Within r²SCAN with HSE06 band edges, Ca5Si3/Si(100) is found to have a Schottky barrier Φn of 0.614 eV and a Schottky barrier Φp of 0.505 eV.
Within r²SCAN+rVV10 with HSE06 band edges, Mo(110) in contact with Ga2O3(01−12) (corundum structure) (remark: the interface didn't stay intact) is found to have a Schottky barrier Φn of 0.69 eV.
Within r²SCAN, the Ag(111)/Si(111) interface (remark: an idealized interface; this method failed its lab check) is found to have an n-type SBH of 0.64 eV and a valence-band Schottky barrier of 0.14 eV.
ZrCu5/Si(100) was studied in r²SCAN with HSE06 band edges (remark: this method failed its lab check), where its Schottky barrier Φn equals 0.26 eV and its Schottky barrier Φp equals 0.86 eV.
Within r²SCAN with HSE06 band edges, NiB/InGaP2(001) (remark: this method failed its lab check) is found to have a Schottky barrier Φn of 0.77 eV and a Schottky barrier Φp of 0.96 eV.
Within r²SCAN with HSE06 band edges, RuGa/H-terminated diamond(110) (remark: this method failed its lab check) is found to have a Schottky barrier Φn of 4.89 eV and a Schottky barrier Φp of 0.40 eV.
ScPd3 on Si(111) was studied in r²SCAN with HSE06 band edges (remark: this method failed its lab check), where its Schottky barrier Φn equals 0.52 eV and its Schottky barrier Φp equals 0.60 eV.
Within r²SCAN+rVV10 with HSE06 band edges, Pd(111) on Zr-ended SrZrO3(010) (orthorhombic perovskite structure) is found to have a Schottky barrier Φn of 2.57 eV.
Within r²SCAN with HSE06 band edges, Ti/Ge(100) is found to have a Schottky barrier Φn of 0.447 eV and a Schottky barrier Φp of 0.206 eV. Experimentally, Ti on Ge has a Schottky barrier for electrons of 0.56 eV (n-type).
Within r²SCAN with HSE06 band edges, Pd5B2/4H-SiC(000-1) (remark: this method failed its lab check) is found to have a Schottky barrier Φn of 1.46 eV and a Schottky barrier Φp of 1.68 eV.
ZrSi2(001) (Cmcm) on a MgBe2N2(10-11) (P-3m1) substrate was studied in r²SCAN+rVV10 with HSE06 band edges (remark: this method failed a lab check: a barrier's change between two metals on one substrate), where its Schottky barrier Φn equals 4.14 eV and its Schottky barrier Φp equals 1.29 eV.
Yb/BP(110) was studied in r²SCAN with HSE06 band edges (remark: this method failed a lab check: a barrier's change between two contacts on one III–V crystal; this method failed a lab check: a barrier's change between two nitrides or other such compounds on Si or Ge), where its Schottky barrier Φn equals 1.28 eV and its Schottky barrier Φp equals 0.671 eV.
ScNi2/O-terminated diamond(100) was studied in r²SCAN with HSE06 band edges (remark: this method failed its lab check), where its Schottky barrier Φn equals 3.84 eV and its Schottky barrier Φp equals 1.46 eV.
Within r²SCAN, C49-TiSi2(010)/Si(001) interface with Pt substituted for Ti (at a coverage of 1.69 × 10¹⁴ atoms cm⁻²) (remark: another sort of site lies lower; an idealized interface; this method failed its lab check) is found to have an n-type SBH of 0.55 eV and a valence-band Schottky barrier of 0.23 eV.
Pd2B/c-BN(001) was studied in r²SCAN with HSE06 band edges (remark: this method failed its lab check), where its Schottky barrier Φn equals 2.90 eV and its Schottky barrier Φp equals 2.88 eV.
Within r²SCAN+rVV10 with HSE06 band edges, Rh(111) (Fm-3m) on an AlAs(111)A (F-43m) substrate (remark: this method failed a lab check: a barrier's change between two metals on one substrate) is found to have a Schottky barrier Φn of 1.12 eV and a Schottky barrier Φp of 0.86 eV.
Within r²SCAN+rVV10 with HSE06 band edges, W(110) in contact with LiTaO3(10−10) (lithium niobate structure) is found to have a Schottky barrier Φn of 1.02 eV.
W/Ga2AsP(110) was studied in r²SCAN with HSE06 band edges (remark: this method failed a lab check: a barrier's change between two contacts on one III–V crystal; this method failed a lab check: a barrier's change between two nitrides or other such compounds on Si or Ge), where its Schottky barrier Φn equals 0.75 eV and its Schottky barrier Φp equals 1.06 eV.
CrP2/Si(111) was studied in r²SCAN with HSE06 band edges (remark: this method failed its lab check), where its Schottky barrier Φn equals 0.52 eV and its Schottky barrier Φp equals 0.60 eV.
Y5Si3 on Si(001), with segregated P was studied in r²SCAN with HSE06 band edges (remark: this method failed its lab check), where its Schottky barrier Φn equals 0.11 eV and its Schottky barrier Φp equals 1.01 eV.
TiSi(110) (Pnma) on a C(110) (Fd-3m) substrate, coincidence cell 3 was studied in r²SCAN+rVV10 with HSE06 band edges (remark: this method failed a lab check: a barrier's change between two metals on one substrate), where its Schottky barrier Φn equals 3.99 eV and its Schottky barrier Φp equals 1.32 eV.
Within r²SCAN+rVV10 with HSE06 band edges, the monolayer GeSe/Ag(111) interface (remark: this method failed a lab check: a barrier's change between two contacts, against spectra) is found to have a Schottky barrier Φn of 0.836 eV and a Schottky barrier Φp of 1.035 eV.
Within r²SCAN+rVV10 with HSE06 band edges, NiGe(001) (Pnma) on a SrCuAs(10-10) (P6_3/mmc) substrate (remark: this method failed a lab check: a barrier's change between two metals on one substrate) is found to have a Schottky barrier Φn of 0.63 eV and a Schottky barrier Φp of -0.10 eV.
Within r²SCAN+rVV10 with HSE06 band edges, Ta(110) on ZrO2(110) (polar orthorhombic hafnia structure) is found to have a Schottky barrier Φn of 1.35 eV.
Ra(100) (Im-3m) on a HfZrO4(001) (P-1) [baddeleyite (001)] substrate was studied in r²SCAN+rVV10 with HSE06 band edges (remark: this method failed a lab check: a barrier's change between two metals on one substrate), where its Schottky barrier Φn equals 0.58 eV and its Schottky barrier Φp equals 4.78 eV.
Pnma HfSi(110) on Ia-3 Gd2O3(110) was studied in r²SCAN+rVV10 with HSE06 band edges (remark: this method failed a lab check: a barrier's change between two metals on one substrate; 4f levels left out), where its Schottky barrier Φn equals 1.06 eV and its Schottky barrier Φp equals 4.33 eV.
Within r²SCAN with HSE06 band edges, Zn on diamond(001) (remark: this method failed its lab check) is found to have a Schottky barrier Φn of 4.54 eV and a Schottky barrier Φp of 0.75 eV. Experiment gives Zn on C (diamond) a Schottky barrier for holes of 0.92 eV ((001) face, hydrogen-terminated surface, I-V).
Within r²SCAN+rVV10 with HSE06 band edges, Fm-3m Ir2P(100) on Fd-3m Ge(100) (remark: this method failed a lab check: a barrier's change between two metals on one substrate) is found to have a Schottky barrier Φn of 0.38 eV and a Schottky barrier Φp of 0.29 eV.
Within r²SCAN with hybrid band edges, an amorphous TaYO4/4H-SiC stack (remark: a learned potential made the glass; this method failed a lab check: barrier for electrons) is found to have a ΔEc (TaYO4 minus 4H-SiC) of 0.308 eV.
TiAl(101) in contact with Mg-terminated KMgF3(001) (cubic perovskite structure) was studied in r²SCAN+rVV10 with HSE06 band edges, where its Schottky barrier Φn equals 3.52 eV.
W(110) in contact with WO3(010) (monoclinic tungsten trioxide structure) was studied in r²SCAN+rVV10 with HSE06 band edges, where its Schottky barrier Φn equals -0.10 eV.
Within r²SCAN+rVV10 with HSE06 band edges, TaN(10-10) (P-62m) on a ScAl3N4(010) (Cm) [wurtzite (11-20)] substrate (remark: this method failed a lab check: a barrier's change between two metals on one substrate) is found to have a Schottky barrier Φn of 1.80 eV and a Schottky barrier Φp of 3.24 eV.